Calculated properties

r2SCAN+rVV10 run on Rb2AgNbSe4 (Fddd, No. 70) finished: B0 = 20 GPa
r2SCAN+rVV10 run on K2YAcTe4 (P2/m) finished: hull distance = 18 meV atom⁻¹, cohesive energy per atom = 4.20 eV per atom, ρ = 4.95 g/cm³, energy of formation including the spin-orbit interaction = -1.687 eV per atom